First-principles data

PET-OMAD-S (machine-learned potential) gives TaRuGe (space group P-6m2, No. 187) a cell volume V of 45.13 Å³ and a number of formula units Z of 1. HSE predicts that RbBe4As2P (space group C2/m, No. 12) has a cell volume V of 274.8 Å³, a number of atoms in the cell of 16 and a volume per atom of 17.17 Å³. HSE06+D3 predicts that Bi2Ge2Te5 (space group P-3m1, No. 164) has a cell volume V (Z = 1) of 261.0 Å³. LAK gives CdBi2O6 (space group P-31m) a cell volume V (Z = 1) of 131.1 Å³ and a volume per atom of 14.56 Å³.